- K2PuI4Br2 [C2/m]: r²SCAN+rVV10 energy above hull 47 meV/atom, cohesive energy 3.11 eV/atom, density 4.60 g/cm³, formation energy with spin-orbit coupling -1.520 eV/atom
- Ba2GeS4 [P21/m]: r²SCAN+rVV10 energy above hull 0.0 meV/atom, cohesive energy 4.71 eV/atom, density 4.13 g/cm³; vs lab value: Ba2GeS4 (orthorhombic, Pnma): density 4.185 g/cm³ (calculated from X-ray cell)
- MgMn2SnO6 [R3]: r²SCAN+U energy above hull 53 meV/atom, density 5.35 g/cm³, formation energy with spin-orbit coupling -2.169 eV/atom
- CuPuBr5 [C2/c]: r²SCAN+U+rVV10 energy above hull 73 meV/atom, density 5.10 g/cm³, formation energy with spin-orbit coupling -1.233 eV/atom